compound	symmetry	method	remark	result
barium monoferrite (BaFe₂S₄)	-	r²SCAN	-	net moment per formula unit 0.00 μB
ZnNiSi2O6	C2/c	r2SCAN+U	-	net magnetic moment 0.00 μB per formula unit
HfNbO₃N	#4	r²SCAN	-	total spin moment per formula unit 0.00 μB
Ca₂CrO₄	#139	TASK	another spin order may be lower	magnetic moment per formula unit 2.00 μB
BeCdSn₂As₄	#82	r2SCAN+rVV10	-	total magnetic moment 0.00 μB per formula unit
LiYO₂	#118	r²SCAN	-	total spin moment 0.00 μB/formula unit
FePd₃Cu₃Al	#115	GGA-PBE	another spin order may be lower	total magnetization per formula unit 3.61 μ_B
MnSb₇	#166	r²SCAN	-	magnetic moment 4.14 μB/formula unit
Sc2MnFeAu8	I4/mmm	GGA-PBEsol	another spin order may be lower	total spin moment per formula unit 7.03 μB
Na₅Cu₃Au₂O₁₀	#12	r2SCAN+rVV10	-	total magnetic moment 0.00 μB/formula unit
Hg₂PoTe	#122	r2SCAN+rVV10	-	magnetic moment 0.00 μB per formula unit
Zr₂TaCo₃	#8	DFT-LDA	another spin order may be lower	net moment 0.77 μB/formula unit
MnCoP	#189	GGA-PBEsol	-	magnetic moment per formula unit 3.01 μB
Ag₄Hf₃S₈	#212	r²SCAN	-	magnetic moment 0.00 μB/formula unit
ScFe5	F-43m	r²SCAN	-	total magnetization per formula unit 11.5 μ_B
FeCuGa2	P4/mmm	BEEF-vdW	another spin order may be lower	total magnetic moment 1.76 μB/formula unit
GdHTe	P-6m2	r²SCAN	-	total spin moment 0.00 μB/formula unit
α-Ti₂Be₁₇	-	r²SCAN	-	magnetic moment 0.00 μB per formula unit
ZnFe₂O₄	#74	r2SCAN+U	-	total magnetic moment per formula unit 0.00 μB
YSc₂Al₉	#65	r²SCAN	-	total magnetization per formula unit 0.00 μ_B
MnFeGa	I4mm	HSE	-	magnetic moment per formula unit 5.99 μB
BaMgCu	#129	r²SCAN	-	net magnetic moment 0.00 μB per formula unit
Fe₃CoNi₄	#123	r²SCAN	-	total spin moment per formula unit 12.82 μB
CaPd₃O₄	#223	r²SCAN	-	total spin moment per formula unit 0.00 μB